[hybrid DFT (HSE06)] PtCuF6 [P-1, triclinic], temperature: 300: Γ_4ph/Γ_total of heat-carrying modes (300 K, BTE, HSE06) = 10.7 %, cutoff MFP giving half of the total lattice thermal conductivity at 300 K by the BTE with the HSE06 hybrid functional = 8.6 nm